Simulation summary

formula; space group; theory; heat of formation [eV atom⁻¹]
Ba2Mg4AlSn3; #115; PET-OMat-S (machine-learned potential); -0.41